DFT results

At the r²SCAN+rVV10 level, LiY2AgTe4 (P2/m) shows a VB1–VB2 splitting of 0.01 eV.
At the r2SCAN level, Nd2Zr2O7 (Fd-3m) shows an O vacancy formation energy E_vac at the surface of 3.77 eV.
According to HSE06, a neutral vacancy on the bromine sublattice in Br1 Co1 Te1 (Pmmn, No. 59) (supercell size: 24 atoms, reference: pure elements) (remark: doubtful: it includes the strain energy of another functional's geometry) has a defect formation enthalpy ΔHf of 1.17 eV.
According to r2SCAN, Na3 O4 Sb1 (P2/c, No. 13) has a nearest-neighbour bond length d(Sb–O) of 1.94 Å and a nearest-neighbour bond length d(Na–O) of 2.26 Å.
According to r2SCAN, Pd6 Pt5 Rh1 (Immm, No. 71) has a Curie temperature of 375 K, a mean-field estimate of the ordering temperature of 524 K, a Curie–Weiss θ of 457 K and an energy span of the magnon dispersion of 873 meV.
According to r²SCAN+rVV10, As1 Au2 Ba2 P1 (P6̄m2, No. 187) has a per-atom electron population of the occupied As(4p) states of 4.5, an occupied As 4p band centre relative to EF of -3.08 eV, a per-atom electron population of the occupied P(3p) states of 4.5 and an occupied P 3p band centre relative to EF of -3.13 eV.
At the PET-MAD-S 1.6 (machine-learned potential) level, Na1 Po1 S1 Se1 (P2/c, No. 13) (m/n superlattice, m = 2, n = 2) shows a cell volume per atom of 25.5 Å³/atom.
According to r2SCAN, A15 Nb₃Sn (Pm3̄n, No. 223) (biaxial ε∥ = -1%, (110) plane) has a ΔE vs. the undeformed cell of 0.369 meV per atom and a half-trace of the in-plane stress tensor (compression negative) of -1.444 GPa.
According to r²SCAN+rVV10 shifted to the HSE06 gap, Bi2 Cs2 In1 K1 (Ibam, No. 72) has a calculated absorption onset relative to the band gap of 0.19 eV, a threshold energy for direct absorption of 10 per micrometer of 1.65 eV, an α at 589 nm (direct transitions only) of 20 per μm and a limiting efficiency of a 0.5-micrometre-thick solar cell based on the direct absorption spectrum of 24.3 %.
At the PBEsol level, SrZrO3 (Pnma) (+2% biaxial strain in the (100) plane) shows a ΔE vs. the undeformed cell of 9.604 meV per atom and a half-trace of the in-plane stress tensor (compression negative) of 5.457 GPa.
According to r2SCAN, Au1 In4 Sb5 (R3̄m, No. 166) has a calculated bandgap of 0.00 eV.
According to r2SCAN, SnW in contact with amorphous Al₂O₃ (remark: a learned potential made the glass; this method failed a lab check: effective work function on HfO₂) has an effective work function of 4.350 eV.